DFT results

## trigonal Pt₄HfSe₇Te₃ [P3m1]
r²SCAN+rVV10 results
formation enthalpy: -0.64 eV atom⁻¹

## Sc6AuIn5 [Cmmm]
r2SCAN results
formation enthalpy: -0.58 eV atom⁻¹

## tetragonal copper chromium sulfide Cu₂CrS₄ [P4̄2m]
HSE06 results
remark: doubtful: it includes the strain energy of another functional's geometry
formation enthalpy: -0.25 eV atom⁻¹

## orthorhombic Ca-Pd-In compound Ca₂Pd₂In [Immm]
rev-vdW-DF2 results
remark: doubtful: it includes the strain energy of another functional's geometry
formation enthalpy: -0.68 eV atom⁻¹

## Ba7Fe(BO3)6 [R-3]
r²SCAN+U results
formation enthalpy: -2.92 eV atom⁻¹

## hexagonal Sr-Pt-Al compound SrPt₃Al₂ [P6/mmm]
mBEEF results
formation enthalpy: -1.18 eV atom⁻¹

## Ba6Au3Sb2As [C2/m], C2/m order
r²SCAN+D4+SOC results
remark: doubtful: it includes the strain energy of another functional's geometry
formation enthalpy: -1.08 eV atom⁻¹

## orthorhombic hafnium titanium selenide HfTiSe₃ [Pnma]
r²SCAN+rVV10 results
formation enthalpy: -1.44 eV atom⁻¹

## orthorhombic Sc₃O₄F [Cmc2₁]
r2SCAN results
formation enthalpy: -3.91 eV atom⁻¹

## tetragonal CuLa₂LiO₂Se₂ [P4̄m2]
HSE06 results
remark: doubtful: it includes the strain energy of another functional's geometry
formation enthalpy: -2.41 eV atom⁻¹

## rhombohedral Y-Hf-Ir compound Y₂Hf₂Ir₃ [R3̄m]
r2SCAN results
formation enthalpy: -0.96 eV atom⁻¹

## tetragonal lithium neptunium fluoride Li₂NpF₈ [I4/mmm]
r²SCAN+U results
formation enthalpy: -3.04 eV atom⁻¹

## triclinic C₁₀H₁₂CuN₄O₆ [P1̄]
r²SCAN+rVV10 results
formation enthalpy: -0.46 eV atom⁻¹

## tetragonal Mn-Mo-Fe compound Mn₂Mo₂Fe [P4/n], (2+2) SL
PBEsol results
formation enthalpy: 0.14 eV atom⁻¹

## tetragonal WBO₄ [I4₁/amd]
r2SCAN results
formation enthalpy: -2.27 eV atom⁻¹

## orthorhombic AlZn₂NO₂ [Cmc2₁]
r2SCAN results
formation enthalpy: -1.69 eV atom⁻¹